We ran r2SCAN on tetragonal TaMnRu2 (No. 123) and found that its elastic modulus c11 is 395 GPa, its elastic modulus c12 is 132 GPa, its elastic modulus c13 is 183 GPa, its elastic modulus c33 is 384 GPa, its elastic modulus c44 is 142 GPa and its elastic modulus c66 is 113 GPa.
When the (Ga_i–Fe_Ga) defect complex in α-gallium mononitride is calculated with HSE06 (remark: Fe_Ga–Ga_i(+3) has rearranged away from the named sites), the net spin moment at charge +3 is 5 Bohr magnetons.
We ran r2SCAN on orthorhombic RhRuO4 (No. 65) and found that its (ρλ)_max (worst transport axis) is 68.3 ×10⁻¹⁶ Ω m².
When FeCo2 (P4/mmm) is calculated with r2SCAN, the total magnetic moment per atom is 2.2 μB/atom.
When monoclinic CuPuCl6 (No. 12) is calculated with r2SCAN+rVV10, the CB effective mass mn* within the layers is 4.8 m_e, the me* (DOS) is 8.2 m_e, the effective density of states for electrons at T = 300 K is 5.9e+20 cm^-3, the separation between the lowest conduction band and the next one of the same spin is 0.03 eV, the separation between the spin-up and spin-down conduction band minima is 1.42 eV and the effective hole mass is 2.1 m_e.
We ran r2SCAN on monoclinic Lu15YO24 (No. 5) (remark: signs depend on the cell's orientation) and found that its piezoelectric stress coefficient e14 is 0.00 C/m², its piezoelectric stress coefficient e16 is 0.03 C/m², its piezoelectric stress coefficient e21 is 0.02 C/m², its piezoelectric stress coefficient e22 is 0.01 C/m², its piezoelectric stress coefficient e23 is 0.01 C/m² and its piezoelectric stress coefficient e25 is 0.00 C/m².
We ran r2SCAN on the 57Fe Mössbauer spectrum of Nb3FeB7 (Cmcm) and found that its Fe isomer shift relative to α-Fe is 0.26 mm/s, its Fe Mössbauer ΔEQ is -0.30 mm/s, its Vzz at the Fe nucleus is -1.75 ×10²¹ V/m² and its EFG asymmetry (Fe) is 0.46.
We ran SevenNet-0 (machine-learned potential) on LiNbO3-type magnesium titanium trioxide (+0.75% uniaxial strain along [1-100]) and found that its strain energy per atom is 0.343 meV atom⁻¹ and its axial stress under uniaxial loading (tensile positive) is 1.379 GPa.
When S in place of Ge at the interface of NiGe(101) on Ge(111) (1.79×10¹⁴ per cm²) is calculated with HSE06 (remark: an idealized interface; the same calculation in r2SCAN failed its lab check), the ΔE vs. main interface site (Ge site, Ge interior) is 3.01 eV, the energy at the substitutional site in the third Ge atomic layer relative to the main interface site is 2.39 eV, the relative energy when substituting for Ge in the first NiGe atomic layer (main interface site = 0) is 0.00 eV and the energy at the Ge site in bulk NiGe relative to the main interface site is 1.68 eV.
We ran PBEsol on rhombohedral V3Mo3Sn2 (No. 155) (1 + 1 superlattice) and found that its density of states N(E) averaged over approximately EF ± 0.4 eV is 0.570 states/eV per atom, its Voigt–Reuss–Hill shear modulus is 98.74 GPa, its E_Hill is 255.9 GPa, its maximum phonon frequency at Γ (simulation cell) is 266.1 cm-1, its polycrystalline Poisson's ratio ν (Hill average) is 0.296 and its longitudinal sound speed in the polycrystalline material is 6.106 km s⁻¹.
When CB electrons in double perovskite NaBa2ReO6 is calculated with r2SCAN with spin–orbit coupling, the thermoelectric power at 300 K and a carrier density of 1e+18 cm⁻³ is -608 μV/K, the thermoelectric power at 300 K and a carrier density of 1e+19 cm⁻³ is -410 μV/K, the thermoelectric power at 300 K and a carrier density of 1e+20 cm⁻³ is -219 μV/K and the thermoelectric power at 300 K and a carrier density of 1e+21 cm⁻³ is -73 μV/K.
When AgAu4Zn4 (I4/m) is calculated with r2SCAN, the C_abs/V of a small sphere in water (400–700 nm) is 17 μm²/μm³ and the C_abs/V of a small sphere in water (700–1350 nm) is 1.7 μm²/μm³.